r2SCAN run on ZnGdGe in P63/mmc, hexagonal finished: shear modulus = 60 GPa, Young's modulus = 145 GPa
PBEsol+DMFT at 600 K, paramagnetic run on MoMnN2 in R3m, rhombohedral, double counting: following, kelvin: 600 finished: paramagnet's gap by DMFT = 1.0 eV, paramagnet's largest lasting local moment along one axis by DMFT = 4.6 μB, largest instantaneous local moment along one axis by DMFT = 4.64 μB
LDA run on PtIr3 in P-6m2, hexagonal finished: lowest optical phonon at the zone centre (negative if imaginary) = 65.93 cm⁻¹
HSE06@PBE run on phase III KNO3, uniaxial strain ∥ [1-100]: +3%, transverse dimensions constant finished: calculated band gap = 5.09 eV
optB86b-vdW run on In2ZnSe3S in Amm2, orthorhombic finished: formation energy = -0.55 eV/atom
LDA run on ε-InSe in P-6m2, hexagonal, sheet, 1L nanosheet finished: mean electron effective mass = 0.17 m_e
HSE06+D3 run on PbCl2 in P4/nmm, tetragonal finished: net magnetic moment = 0.00 μB/atom
r2SCAN run on BeSr2Si2O7 in P-421m, tetragonal finished: volume = 12.5 Å³/atom
r²SCAN+rVV10 run on NiTeO4 in Cmmm, orthorhombic finished: net magnetic moment = 0.00 μB/atom
GFN1-xTB (tight binding) run on anatase TiO2 in I41/amd, at 1.5 GPa finished: lowest optical phonon at the zone centre (negative if imaginary) = -61.86 cm⁻¹
PET-OMAD-S (machine-learned potential) run on hexagonal LaCl3 finished: shear modulus (Hill average) = 13.36 GPa, Young's modulus (Hill average) = 34.05 GPa, elastic constant C11 = 42.65 GPa, elastic constant C12 = 8.94 GPa, elastic constant C13 = 21.57 GPa, elastic constant C33 = 39.06 GPa
PBEsol run on ScSe in P63/mmc, hexagonal finished: resistivity times mean free path, ρλ (mean over directions) = 14.72 10⁻¹⁶ Ω m², resistivity times mean free path, ρλ (in the basal plane) = 17.98 10⁻¹⁶ Ω m², resistivity times mean free path, ρλ (along c) = 10.80 10⁻¹⁶ Ω m², Poisson's ratio (Hill average) = 0.250, longitudinal speed of sound in a polycrystal = 5.617 km/s, transverse speed of sound in a polycrystal = 3.244 km/s